Formula, Symmetry, Functional, Elastic tensor component C12 [GPa], Elastic tensor component C13 [GPa], Elastic tensor component C33 [GPa], Elastic tensor component C44 [GPa], Largest on-site spin moment [μB], Poisson's ratio ν_H in the Hill approximation
Al2CoCu, P4/mmm, PBEsol, 49.14, 140.1, 207.0, 126.1, 0.204, 0.308